Sr2Cu3Ga4Ge (P-4m2) by r2SCAN meta-GGA => electronic DOS at the Fermi energy 0.38 per eV per atom